## Sc2Au2Sn (P4/mbm)
DFT (r2SCAN) results
unit cell volume (Z = 2): 203.5 Å³

## SrBr2 (P-3m1)
DFT (r2SCAN) results
unit cell volume: 116.7 Å³
number of atoms in the cell: 3

## In₄PtLa (P4/mmm)
DFT (r2SCAN) results
unit cell volume: 288.0 Å³
number of formula units Z: 2

## RhRu₂ (C2/c)
revPBE results
unit cell volume (Z = 4): 168.5 Å³